DFT results

Compound; Symmetry; Method; Result
Mn5Ga3; P4/mmm; r²SCAN; "unit-cell volume 112.2 Å³; number of atoms in the cell 8"
Ga7AlTe2Se6; P3m1; r2SCAN+D3(BJ); "unit-cell volume 415.0 Å³; number of formula units Z 1; volume per atom 25.94 Å³"